First-principles data

Within r²SCAN+rVV10, Nb<sub>2</sub>NiS<sub>4</sub>Se<sub>2</sub> [C2/m] (at 600 K) is found to have a median group velocity of heat-carrying phonons along the direction of lowest thermal conductivity of 1.4 km/s and a median relaxation time τ of the heat carriers in the most thermally resistive direction of 31 ps.
Cu<sub>2</sub>HgIn<sub>2</sub>S<sub>5</sub> [Cm] (at 300 K) was studied in r2SCAN, where its median group velocity of heat-carrying phonons along the direction of lowest thermal conductivity equals 1.6 km/s and its median relaxation time τ of the heat carriers in the most thermally resistive direction equals 23 ps.
Within r²SCAN+rVV10, GeI<sub>2</sub>La<sub>2</sub> [P-3m1] (at 300 K) is found to have a median velocity of phonons carrying heat along the best-conducting direction of 1.3 km/s and a median lifetime of heat-carrying phonons along the direction of highest thermal conductivity of 18 ps.
Within r²SCAN+rVV10, At<sub>2</sub>Ti [P-3m1] (at 300 K) is found to have a median group velocity of heat-carrying phonons along the direction of lowest thermal conductivity of 0.58 km/s and a median relaxation time τ of the heat carriers in the most thermally resistive direction of 23 ps.
Within r²SCAN+rVV10, AuF<sub>6</sub>Si [P-1] (at 300 K) is found to have a median group speed of heat-conducting phonon modes of 2.3 km/s.
Within r²SCAN+rVV10, CsSe<sub>3</sub>TmZn [Cmcm] (at 300 K) is found to have a median velocity of phonons carrying heat along the best-conducting direction of 1.2 km/s and a median lifetime of heat-carrying phonons along the direction of highest thermal conductivity of 10 ps.
Within r²SCAN+U, FeO<sub>8</sub>RbS<sub>2</sub> [P-3] (at 300 K) is found to have a median group velocity of heat-carrying phonons along the direction of lowest thermal conductivity of 1.7 km/s.
BrClHSc [P6<sub>3</sub>mc] (at 300 K) was studied in r²SCAN+rVV10, where its median velocity of phonons carrying heat along the best-conducting direction equals 2.6 km/s and its median lifetime of heat-carrying phonons along the direction of highest thermal conductivity equals 9.3 ps.
K<sub>2</sub>Pd<sub>3</sub>Se<sub>4</sub> [Fddd] (at 300 K) was studied in r²SCAN+rVV10, where its median velocity of phonons carrying heat along the best-conducting direction equals 1.2 km/s and its median lifetime of heat-carrying phonons along the direction of highest thermal conductivity equals 6.6 ps.
Within r²SCAN+rVV10, PSiZn [Cm] (at 300 K) is found to have a median velocity of phonons carrying heat along the best-conducting direction of 2.9 km/s and a median lifetime of heat-carrying phonons along the direction of highest thermal conductivity of 7.2 ps.
Within r²SCAN+U, HfMoO4 [C2/m] (at 600 K) is found to have a median group velocity of heat-carrying phonons along the direction of lowest thermal conductivity of 2.6 km/s and a median relaxation time τ of the heat carriers in the most thermally resistive direction of 7.4 ps.
Al4TiO8 [C2/m] (at 600 K) was studied in r2SCAN, where its median group velocity of heat-carrying phonons along the direction of lowest thermal conductivity equals 2.8 km/s and its median relaxation time τ of the heat carriers in the most thermally resistive direction equals 2.8 ps.